First-principles data

1. Sn2GaFe5 (space group P4/mmm, No. 123): PBEsol near-Fermi-level density of states (DOS, window half-width ≈ 0.4 eV) 1.133 states/eV per atom, DOS spin polarization near EF -41.99 %, maximum spin magnetic moment on a single atom 2.651 μB